Computed values

r2SCAN gives monoclinic BaSrSi2O6 in C2/c, No. 15 a cell volume V (40 atoms) of 576.4 Å³.

r2SCAN predicts that orthorhombic Ba2La2Cu2HgSiO10 in Fmm2, No. 42 has a cell volume V (Z = 4) of 1039 Å³.